crystal & symmetry & case & theory & result \\
\hline
Mn3SnB & Pm-3m & - & r²SCAN & crystal density 6.74 g/cm^3; signed distance to the hull of all other phases (positive above) 100 meV atom⁻¹; E_coh 3.95 eV atom⁻¹; D(E_F) 0.48 per eV per atom \\
tetragonal Fe4 Ge3 Ni5 & P4/mmm & - & r²SCAN & crystal density 8.81 g/cm^3; signed distance to the hull of all other phases (positive above) 35 meV atom⁻¹; E_coh 4.61 eV atom⁻¹; D(E_F) 0.42 per eV per atom \\
triclinic Fe1 Ni1 Si2 & P1 & - & r²SCAN & crystal density 6.58 g/cm^3; signed distance to the hull of all other phases (positive above) 6 meV atom⁻¹; E_coh 5.05 eV atom⁻¹; D(E_F) 0.13 per eV per atom \\
ullmannite-type NiSbSe & - & - & r²SCAN & crystal density 7.59 g/cm^3; signed distance to the hull of all other phases (positive above) -15 meV atom⁻¹; E_coh 3.55 eV atom⁻¹; D(E_F) 0.46 per eV per atom \\
hexagonal potassium dicyanamide & P-62m & spin-unpolarized & r²SCAN & crystal density 2.17 g/cm^3; E_coh 5.31 eV atom⁻¹ \\
Ni2PtGa3 & Cmmm & - & r²SCAN & crystal density 9.54 g/cm^3; E_coh 4.41 eV atom⁻¹; D(E_F) 0.35 per eV per atom \\
cubic Al1 Fe2 V1 & Fm-3m & - & GGA-PBE & crystal density 6.79 g/cm^3; signed distance to the hull of all other phases (positive above) -195 meV atom⁻¹; E_coh 5.09 eV atom⁻¹; D(E_F) 0.06 per eV per atom \\
tetragonal Cl4 I1 In1 Sn2 & I4/mcm & - & r²SCAN & crystal density 3.84 g/cm^3; signed distance to the hull of all other phases (positive above) 78 meV atom⁻¹; E_coh 2.86 eV atom⁻¹ \\
tetragonal Pd1 Sb2 U1 & P4/nmm & - & r²SCAN & crystal density 10.29 g/cm^3; signed distance to the hull of all other phases (positive above) 0 meV atom⁻¹; E_coh 4.31 eV atom⁻¹; D(E_F) 0.57 per eV per atom \\
tau-Co20Al3B6 & - & - & r²SCAN & crystal density 7.82 g/cm^3; signed distance to the hull of all other phases (positive above) 33 meV atom⁻¹; E_coh 5.11 eV atom⁻¹; D(E_F) 0.86 per eV per atom \\
tetragonal Cr1 Cs2 F6 Mg1 & P4/mmm & - & r2SCAN+U & crystal density 4.90 g/cm^3; signed distance to the hull of all other phases (positive above) 71 meV atom⁻¹ \\
ZrAs2O6F2 & P-3 & - & r²SCAN & crystal density 3.54 g/cm^3; signed distance to the hull of all other phases (positive above) 32 meV atom⁻¹; E_coh 4.95 eV atom⁻¹ \\